Computed values

* Ta2W3Co4 (space group P-3m1), on the lattice of Ta2W3Mo4: hybrid DFT (HSE06) magnetic moment 0.9 μB/atom
* Sr2Zr7O16 (space group R-3), temperature: 300, grain: 20, mass of: Sr, mass: 20.5: Boltzmann equation in the hybrid HSE06, with Sr's mass set to 20.5 orientationally averaged κ$_{ph}$ at room temperature from the BTE with HSE06 force constants and an artificial mass for one element 5.68 W/(m·K), largest principal value of the HSE06 BTE lattice thermal conductivity tensor at room temperature after mass substitution on one element 5.99 W/(m·K), lattice thermal conductivity along the least conductive direction at room temperature (BTE, HSE06, atomic mass of one element changed) 5.53 W/(m·K), lattice thermal conductivity anisotropy ratio κ$_{max}$/κ$_{min}$ at room temperature (BTE, HSE06, one element's mass changed) 1.08, average isotopically pure lattice thermal conductivity at room temperature (BTE, HSE06, atomic mass of one element changed) 5.71 W/(m·K), mean relative phonon linewidth at room temperature (BTE, HSE06, one element's mass changed) 2.22 %
* RaAlBO$_{3}$F$_{2}$ (space group P$\bar{6}$2c, no. 190): DFT (r2SCAN) convex hull distance ΔE$_{hull}$ 0.0 meV/atom, cohesive energy per atom 6.12 eV per atom, density 5.68 g cm⁻³, ΔH$_{f}$ (incl. SOC) -3.422 eV per atom
* amorphous Sb25Te75: r2SCAN+rVV10 (remark: a learned potential made the glass) harmonic specific heat at 500 K 0.196 J/g·K, harmonic specific heat at 600 K 0.197 J/g·K
* Hg$_{3}$O$_{5}$As (space group P2$_{1}$/c, no. 14): r2SCAN shifted to the HSE06 gap calculated absorption onset relative to the band gap 0.11 eV, E$_{onset}$ (direct absorption, α = 10/μm) 2.94 eV, direct absorption coefficient at 589 nm 0.00 per μm, ideal solar conversion efficiency of a 0.5 micron thick PV cell without phonon-assisted absorption 7.8 %
* ordered SrSe$_{0.25}$S$_{0.75}$ (space group C2/m, no. 12), La incorporated on the Sr sublattice, Wyckoff position 4i (0.13, 0, 0.38), at the chemical potential limit that most favours the defect: r2SCAN+rVV10 with HSE06 band edges midgap formation energy -0.90 eV
* Mg$_{10}$LaCa (space group Pmmm, no. 47): DFT (r2SCAN) unscreened Drude ħω_p 3.67 eV, minimum unscreened plasma energy over polarizations 3.06 eV, position of the lowest plasmon resonance 10.21 eV, −ε$_{1}$/ε$_{2}$ at 633 nm 0.84, fraction of incident sunlight absorbed by an opaque specimen 29 %, visible light transmittance of a 10 nm film 24 %
* rhombohedral CrCl3 (space group R-3): r2SCAN+rVV10 formation energy per atom -1.6 eV per atom [expt.: CrCl3 (phase not stated): formation enthalpy = -556.5 kJ/mol (298 K)]
* TiFeF$_{6}$ (space group C2, no. 5): hybrid DFT (HSE06) calculated smallest direct gap 2.32 eV
* Bi3InMo2O12 (space group C2/c), interstitial H: r2SCAN with HSE06 band edges luminescence band width at room temperature for capture of a hole by the defect with charge 0 0.63 eV
* TlPb2BiO4 (space group Cmm2): r2SCAN+rVV10 compression modulus 31 GPa
* K$_{2}$Ca(SO$_{4}$)$_{2}$·H$_{2}$O (space group P2$_{1}$/m, no. 11): DFT (r2SCAN) modulus of rigidity (G) 18.7 GPa, tensile modulus 48.5 GPa, transverse contraction ratio 0.29, density 2.60 g cm⁻³, K 38.0 GPa, A^U 0.69 [expt.: density = 2.58 g/cm³ (syngenite)]